DFT results

With r²SCAN+rVV10, we obtain for monoclinic CdH<sub>4</sub>P<sub>2</sub>O<sub>4</sub> (C2/c, monoclinic) (remark: has imaginary modes) a largest imaginary phonon frequency of -20 cm-1 and an ω<sub>max</sub> of 2442 cm-1.
With r²SCAN+SOC, we obtain for rhombohedral TmTlSe<sub>2</sub> (R-3m, rhombohedral) an undoped thermopower at 900 K with ∇T along a of 216 μV/K and an intrinsic c-axis thermopower at 900 K of 440 μV/K.
Calculations on monoclinic BiY<sub>4</sub>As<sub>2</sub>Te (P2/m, monoclinic) with r²SCAN+rVV10 yield an elastic stiffness constant C<sub>11</sub> of 134 GPa, an elastic stiffness constant C<sub>12</sub> of 35.8 GPa, an elastic stiffness constant C<sub>13</sub> of 50.5 GPa, an elastic stiffness constant C<sub>22</sub> of 134 GPa, an elastic stiffness constant C<sub>23</sub> of 51.5 GPa and an elastic stiffness constant C<sub>33</sub> of 120 GPa.
With r2SCAN, we obtain for tetragonal LiBe<sub>4</sub>H<sub>21</sub>B<sub>4</sub>(2 0 1) (P-4, tetragonal) (remark: perhaps lowered by a distortion) an E<sub>surf</sub> of 0.09 J m⁻².